Li3Ca4Ag (space group Im-3m) / PBE / formation energy -0.07 eV/atom
Na2Mn2MoN4 (space group I-42m) / HSE06 / calculated least direct gap 2.18 eV